Simulation summary

crystal	space group	case	functional	lattice thermal conductivity along c at 300 K by the Boltzmann equation in r2SCAN [W/(m K)]
CaNb2O4	Pbcm	temperature: 300	r2SCAN	4.96